cubic Mo2ReAl in Fm-3m was studied in r2SCAN, where its unit-cell volume equals 240.5 Å³ and its number of formula units Z equals 4.
orthorhombic Be2Zn2STe3 in Pmm2 was studied in PET-MAD-S 1.6 (machine-learned potential), where its unit-cell volume equals 185.4 Å³, its number of formula units Z equals 1 and its volume per atom equals 23.18 Å³.